Computed values

Within PBE, Pb₂SnTiO₆ (Pmm2) is found to have a unit cell volume of 148.8 Å³ and a number of formula units Z of 1.